DFT results

Crystal	Space group	Functional	Reflectance (450 nm) [%]	Reflectance (550 nm) [%]	Reflectance (633 nm) [%]	Reflectance (650 nm) [%]
La₆Ru₂Zn	C2/m, no. 12	r²SCAN	58	59	58	57
RhP	Pnma	r²SCAN	49	45	42	41
LaNPRh	P4/nmm, no. 129	r²SCAN	32	27	31	32
ZnMnN	R3m	r²SCAN	44	44	45	45